First-principles data

1. ThRhGa [P-62m, No. 189]: PBEsol + SOC rms Fermi velocity 0.37 ×10⁶ m/s, electron–phonon coupling-weighted log-average phonon energy ħω_log 12 meV, Allen–Dynes root-mean-square phonon frequency ω2 14 meV, λ⟨ω²⟩ 74 meV², λ-weighted median phonon energy 13 meV, high-energy cut-off of the phonon spectrum 26 meV
2. CaSn3 [Pm-3m, No. 221]: PBEsol + SOC rms Fermi velocity 0.89 ×10⁶ m/s, electron–phonon coupling-weighted log-average phonon energy ħω_log 9.6 meV, Allen–Dynes root-mean-square phonon frequency ω2 11 meV, λ⟨ω²⟩ 55 meV², λ-weighted median phonon energy 9.9 meV, high-energy cut-off of the phonon spectrum 23 meV
3. SnNb3S6 [P6322]: r²SCAN rms Fermi velocity 0.38 ×10⁶ m/s, electron–phonon coupling-weighted log-average phonon energy ħω_log 21 meV, Allen–Dynes root-mean-square phonon frequency ω2 25 meV, λ⟨ω²⟩ 240 meV², λ-weighted median phonon energy 20 meV, high-energy cut-off of the phonon spectrum 50 meV
4. TbNiGe3 [Cmmm, No. 65]: r²SCAN rms Fermi velocity 0.70 ×10⁶ m/s, electron–phonon coupling-weighted log-average phonon energy ħω_log 13 meV, Allen–Dynes root-mean-square phonon frequency ω2 15 meV, λ⟨ω²⟩ 100 meV², λ-weighted median phonon energy 12 meV, high-energy cut-off of the phonon spectrum 38 meV